{"formula": "ZnInNO", "sg": "Pca21", "case": "(100) surface, 8.8 Å film", "xc": "MACE-MPA-0 (machine-learned potential)", "surface energy [J m⁻²]": 1.06}
{"formula": "Al₂Ni₂Y(100) surface", "sg": "I4/mmm", "case": "slab thickness = 4.0 Å", "xc": "LDA", "remark": "doubtful: it includes the strain energy of another functional's geometry", "surface energy [J m⁻²]": 1.68}
{"formula": "Ta3N", "sg": "Immm", "case": "(101) surface", "xc": "r2SCAN+rVV10", "surface energy [J m⁻²]": 2.94}
{"formula": "Co₂FeB(110) surface", "sg": "Pnma", "xc": "r2SCAN", "surface energy [J m⁻²]": 2.51}